Computed values

[r²SCAN+rVV10 shifted to the HSE06 gap] Tl2AgTaS4 (P21/c): n∞ = 2.62, ε_inf = 6.87, refractive index at 589 nm = 2.86, birefringence Δn at long wavelengths = 0.055, optical anisotropy Δn (589 nm) = 0.108, Abbe no. = 7.7
[r²SCAN+U shifted to the HSE06 gap] NaLiCe2Br8 (P2/m): n∞ = 1.71, ε_inf = 2.93, refractive index at 589 nm = 1.74, birefringence Δn at long wavelengths = 0.064, optical anisotropy Δn (589 nm) = 0.069, Abbe no. = 43
[r²SCAN+U+rVV10 shifted to the HSE06 gap] CdFeI₄ (I-4): n∞ = 2.05, ε_inf = 4.22, refractive index at 589 nm = 2.14, birefringence Δn at long wavelengths = 0.021, optical anisotropy Δn (589 nm) = 0.022, Abbe no. = 16
[r²SCAN shifted to the HSE06 gap] Tl2NiPd3Se6 (P-3m1): n∞ = 4.77, ε_inf = 22.8, refractive index at 589 nm = 4.14, birefringence Δn at long wavelengths = 0.116, optical anisotropy Δn (589 nm) = 0.280, E_onset (direct absorption, α = 1/μm) = 0.55 eV
[r²SCAN+rVV10 shifted to the HSE06 gap] C₇H₁₉Cl₂CuN₃ (P-1): n∞ = 1.66, ε_inf = 2.75, refractive index at 589 nm = 1.68, birefringence Δn at long wavelengths = 0.066, optical anisotropy Δn (589 nm) = 0.087, Abbe no. = 32
[r²SCAN shifted to the HSE06 gap] KNd(SO4)2 (P-1): n∞ = 1.66, ε_inf = 2.77, refractive index at 589 nm = 1.68, birefringence Δn at long wavelengths = 0.034, optical anisotropy Δn (589 nm) = 0.036, Abbe no. = 72
[r²SCAN+U shifted to the HSE06 gap] Ba₂CoTeO₆ (Fm-3m): n∞ = 2.02, ε_inf = 4.07, refractive index at 589 nm = 2.06, Abbe no. = 29, E_onset (direct absorption, α = 1/μm) = 3.82 eV, calculated onset energy in excess of the band gap Eg = 0.91 eV
[r²SCAN+U shifted to the HSE06 gap] MgCr3(SO4)6 (R3): n∞ = 2.28, ε_inf = 5.19, refractive index at 589 nm = 1.27, birefringence Δn at long wavelengths = 0.345, optical anisotropy Δn (589 nm) = 0.238, E_onset (direct absorption, α = 1/μm) = 1.10 eV
[r²SCAN shifted to the HSE06 gap] BaRhTaO₆ (P312): n∞ = 2.71, ε_inf = 7.33, birefringence Δn at long wavelengths = 0.948, optical anisotropy Δn (589 nm) = 2.073, E_onset (direct absorption, α = 1/μm) = 1.40 eV
[r²SCAN+U shifted to the HSE06 gap] Tl₂NiTiO₆ (C2/m): n∞ = 2.50, ε_inf = 6.25, refractive index at 589 nm = 2.75, birefringence Δn at long wavelengths = 0.188, optical anisotropy Δn (589 nm) = 0.203, E_onset (direct absorption, α = 1/μm) = 2.24 eV
[r²SCAN+rVV10 shifted to the HSE06 gap] MgGaAlTe₄ (I-4): n∞ = 2.64, ε_inf = 6.97, refractive index at 589 nm = 2.91, birefringence Δn at long wavelengths = 0.009, optical anisotropy Δn (589 nm) = 0.027, E_onset (direct absorption, α = 1/μm) = 2.81 eV
[r²SCAN+rVV10 shifted to the HSE06 gap] RbK₂NaCl₄ (Cmcm): n∞ = 1.53, ε_inf = 2.35, refractive index at 589 nm = 1.55, birefringence Δn at long wavelengths = 0.007, optical anisotropy Δn (589 nm) = 0.007, Abbe no. = 49
[r²SCAN shifted to the HSE06 gap] Fr₂Pb₂Ge₂O₇ (P-3m1): n∞ = 1.88, ε_inf = 3.55, refractive index at 589 nm = 1.93, birefringence Δn at long wavelengths = 0.039, optical anisotropy Δn (589 nm) = 0.049, Abbe no. = 25
[r²SCAN+U+rVV10 shifted to the HSE06 gap] Fe(OH)Br (C2/m): n∞ = 1.92, ε_inf = 3.70, refractive index at 589 nm = 1.97, birefringence Δn at long wavelengths = 0.030, optical anisotropy Δn (589 nm) = 0.036, Abbe no. = 29
[r²SCAN+rVV10 shifted to the HSE06 gap] K₃Li₃As₂ (R-3m): n∞ = 2.41, ε_inf = 5.79, refractive index at 589 nm = 2.97, birefringence Δn at long wavelengths = 0.067, optical anisotropy Δn (589 nm) = 0.170, E_onset (direct absorption, α = 1/μm) = 1.83 eV
[r²SCAN+rVV10 shifted to the HSE06 gap] C₇H₇CoNO₆ (C2/c): n∞ = 1.72, ε_inf = 2.97, refractive index at 589 nm = 1.76, birefringence Δn at long wavelengths = 0.328, optical anisotropy Δn (589 nm) = 0.365, Abbe no. = 26
[r²SCAN+rVV10 shifted to the HSE06 gap] NdH₂I (R-3m): n∞ = 2.39, ε_inf = 5.72, refractive index at 589 nm = 2.58, birefringence Δn at long wavelengths = 0.084, optical anisotropy Δn (589 nm) = 0.176, E_onset (direct absorption, α = 1/μm) = 2.66 eV
[r²SCAN+rVV10 shifted to the HSE06 gap] AlSCl (C2/m): n∞ = 1.91, ε_inf = 3.63, refractive index at 589 nm = 1.95, birefringence Δn at long wavelengths = 0.057, optical anisotropy Δn (589 nm) = 0.064, Abbe no. = 33
[r²SCAN+U+rVV10 shifted to the HSE06 gap] KLiCoCl4 (P21/m): n∞ = 1.66, ε_inf = 2.75, refractive index at 589 nm = 1.68, birefringence Δn at long wavelengths = 0.035, optical anisotropy Δn (589 nm) = 0.038, Abbe no. = 42
[r²SCAN+rVV10 shifted to the HSE06 gap] NaPbAs (P6₃mc): n∞ = 3.59, ε_inf = 12.9, refractive index at 589 nm = 4.86, birefringence Δn at long wavelengths = 0.274, optical anisotropy Δn (589 nm) = 1.004, E_onset (direct absorption, α = 1/μm) = 0.89 eV
[r²SCAN shifted to the HSE06 gap] Ba₄Ce₃O₁₀ (I4/mmm): n∞ = 2.00, ε_inf = 4.00, refractive index at 589 nm = 2.05, birefringence Δn at long wavelengths = 0.035, optical anisotropy Δn (589 nm) = 0.038, Abbe no. = 29
[r²SCAN shifted to the HSE06 gap] YCu₂ScO₄ (P-3m1): n∞ = 2.12, ε_inf = 4.51, refractive index at 589 nm = 2.22, birefringence Δn at long wavelengths = 0.149, optical anisotropy Δn (589 nm) = 0.191, Abbe no. = 15
[r²SCAN+rVV10 shifted to the HSE06 gap] K₃Ba₂UTe₆ (C2/m): n∞ = 2.47, ε_inf = 6.08, refractive index at 589 nm = 2.50, birefringence Δn at long wavelengths = 0.110, optical anisotropy Δn (589 nm) = 0.227, E_onset (direct absorption, α = 1/μm) = 1.44 eV
[r²SCAN+rVV10 shifted to the HSE06 gap] C₁₃H₁₀CuN₂O₄ (P2₁): n∞ = 1.71, ε_inf = 2.93, refractive index at 589 nm = 1.74, birefringence Δn at long wavelengths = 0.242, optical anisotropy Δn (589 nm) = 0.255, Abbe no. = 37
[r²SCAN shifted to the HSE06 gap] KIn(SeO₄)₂ (R-3): n∞ = 1.70, ε_inf = 2.90, refractive index at 589 nm = 1.72, birefringence Δn at long wavelengths = 0.010, optical anisotropy Δn (589 nm) = 0.010, Abbe no. = 47
[r²SCAN+rVV10 shifted to the HSE06 gap] NpIClF (R3m): n∞ = 1.97, ε_inf = 3.86, refractive index at 589 nm = 2.02, birefringence Δn at long wavelengths = 0.017, optical anisotropy Δn (589 nm) = 0.025, Abbe no. = 25
[r²SCAN+rVV10 shifted to the HSE06 gap] C10H4N4S4 (P21/c): n∞ = 2.22, ε_inf = 4.93, refractive index at 589 nm = 2.79, birefringence Δn at long wavelengths = 0.331, optical anisotropy Δn (589 nm) = 1.077, E_onset (direct absorption, α = 1/μm) = 2.21 eV
[r²SCAN+rVV10 shifted to the HSE06 gap] K₃GdCl₆ (R-3): n∞ = 1.55, ε_inf = 2.42, refractive index at 589 nm = 1.57, birefringence Δn at long wavelengths = 0.000, optical anisotropy Δn (589 nm) = 0.001, Abbe no. = 55
[r²SCAN+rVV10 shifted to the HSE06 gap] Tl2UPu2Se6 (C2/m): n∞ = 2.60, ε_inf = 6.78, refractive index at 589 nm = 3.30, birefringence Δn at long wavelengths = 0.295, optical anisotropy Δn (589 nm) = 1.041, E_onset (direct absorption, α = 1/μm) = 1.98 eV
[r²SCAN+U+rVV10 shifted to the HSE06 gap] Tl₄VCl₇ (C2/m): n∞ = 2.04, ε_inf = 4.16, refractive index at 589 nm = 2.15, birefringence Δn at long wavelengths = 0.100, optical anisotropy Δn (589 nm) = 0.181, E_onset (direct absorption, α = 1/μm) = 2.30 eV
[r²SCAN+rVV10 shifted to the HSE06 gap] C10H9BrClNO2 (P21): n∞ = 1.78, ε_inf = 3.15, refractive index at 589 nm = 1.81, birefringence Δn at long wavelengths = 0.170, optical anisotropy Δn (589 nm) = 0.198, Abbe no. = 29
[r²SCAN shifted to the HSE06 gap] Dy₃NS₃ (Pnma): n∞ = 2.51, ε_inf = 6.30, refractive index at 589 nm = 2.67, birefringence Δn at long wavelengths = 0.016, optical anisotropy Δn (589 nm) = 0.019, E_onset (direct absorption, α = 1/μm) = 2.79 eV